Simulation summary

At the r²SCAN level, silver dissolved at low concentration in B27 TiSi shows an Ag solution enthalpy of 2.00 eV, an E$_{sol}$(Ag) at the solubility limit of 2.00 eV and a ΔV$_{rel}$(Ag) of 8.2 Å3.